crystal	space group	system	theory	result
CaPb	P4/mmm, #123	-	r²SCAN	DOS at E_F with SOC 0.32 per eV per atom
sodium thioarsenite (Na₃AsS₃)	P2₁3, #198	As antisite on the S site	HSE	ε(0/−1) − E_v 1.61 eV; E_c − ε(0/−1) 1.82 eV